Computed values

| crystal | space group | functional | remark | result |
|---|---|---|---|---|
| AgBiO2 | P4mm, #99 | SevenNet-l3i5+D3(BJ) (machine-learned potential) | - | unit-cell volume 60.89 Å³; number of atoms in the cell 4 |
| Rh2SnTi | I4/mmm, #139 | rev-vdW-DF2 | - | unit cell volume 124.6 Å³; number of atoms in the cell 8 |
| BN2Sc | P3m1, #156 | PBEsol | - | conventional cell volume 39.84 Å³; number of formula units Z 1 |
| Cl4LiMgRb | I4mm, #107 | r2SCAN | - | unit cell volume 382.8 Å³; number of atoms in the cell 14 |
| Pb7S2Ta | P-3m1, #164 | r2SCAN+rVV10 | - | unit cell volume (20 atoms) 534.6 Å³ |
| ytterbium vanadate (YbVO4) | I41/amd, #141 | PET-OMat-S (machine-learned potential) | - | cell volume V 316.5 Å³; number of atoms in the cell 24 |
| Cs3Hg2Cl7 | Amm2 | HSE06 | - | cell volume 802.6 Å³; number of atoms in the cell 24 |
| BrLiNa6S3 | P63mc, #186 | r2SCAN | - | unit-cell volume 483.6 Å³; number of atoms in the cell 22 |
| Cu2HgSiTe3Se | Cm | r2SCAN | - | unit cell volume 424.8 Å³; number of formula units Z 2; volume per atom 26.55 Å³ |
| HfRuSc4 | P4/mmm, #123 | r2SCAN | - | volume of the unit cell (Z = 1) 131.6 Å³; volume per atom 21.93 Å³ |
| lithium trivanadate (LiV3O8) | P21/m, #11 | vdW-DF-cx | - | conventional cell volume 270.2 Å³; number of atoms in the cell 24 |
| face-centered cubic gold | - | PBE | doubtful | unit cell volume 72.78 Å³; number of atoms in the cell 4; volume per atom 18.20 Å³ |
| AsBeGaTe | R3m, #160 | r2SCAN+rVV10 | - | conventional cell volume (hexagonal axes, Z = 3) 269.8 Å³ |
| Ba2Ga5Sn3 | C2/c, #15 | r2SCAN | - | volume of the conventional unit cell (Z = 4) 1045 Å³; volume per atom 26.12 Å³ |
| BaBi12Ir4 | Im-3, #204 | r2SCAN+rVV10 | - | unit cell volume 937.4 Å³; number of atoms in the cell 34 |
| As4SnTl2Zn | I-42m, #121 | HSE06 | - | volume of the conventional unit cell (Z = 2) 445.2 Å³ |
| sodium bismuth disulfide (NaBiS2) | R-3m, #166 | optB88-vdW | - | unit cell volume (hexagonal axes) 294.5 Å³; number of atoms in the cell 12 |
| Mg4Se3Te | P3m1 | PBE | - | unit-cell volume (8 atoms) 229.3 Å³ |
| tetragonal strontium magnesium tungstate | - | r2SCAN | - | unit cell volume 248.2 Å³; number of formula units Z 2; volume per atom 12.41 Å³ |
| BaAu3Ge | I4mm | r2SCAN+SOC | - | conventional cell volume 232.4 Å³; number of formula units Z 2 |
| ZnAl2O4 | Cmcm | HSE06 | - | conventional cell volume (Z = 4) 241.5 Å³ |
| I2Lu2Si | R-3m, #166 | r2SCAN+D4 | - | volume of the conventional unit cell (hexagonal axes) 463.9 Å³; number of atoms in the cell 15 |
| In7Sb24AsS48 | Cm | r2SCAN+rVV10 | - | cell volume V (Z = 2) 4186 Å³ |
| CsNa2Sb | Fm-3m | PBEsol | - | volume of the conventional unit cell (Z = 4) 509.8 Å³ |
| IrSiZr | Pnma, #62 | r2SCAN | - | conventional cell volume (Z = 4) 192.5 Å³ |
| Al3InP4 | P-43m, #215 | PBEsol | - | unit-cell volume 172.5 Å³; number of formula units Z 1 |
| AlMn2NaO6 | Cmcm, #63 | r2SCAN+rVV10 | - | cell volume V 461.6 Å³; number of atoms in the cell 40 |
| GdLuO3 | R-3 | r2SCAN | - | unit cell volume (hexagonal axes, 30 atoms) 432.6 Å³ |
| Cd4SSe3 | Pm, #6 | Stillinger-Weber (force field) | - | conventional cell volume 215.6 Å³; number of formula units Z 1 |
| Mn4P2Th | P42/mnm, #136 | r2SCAN+rVV10 | - | unit cell volume 214.1 Å³; number of atoms in the cell 14 |
| Co3Fe2 | R-3m, #166 | PBEsol | not the ground state | volume of the unit cell (hexagonal axes, 15 atoms) 157.9 Å³ |
| TiSn4O10 | P42/mnm | HSE06 | - | conventional cell volume 350.1 Å³; number of atoms in the cell 30 |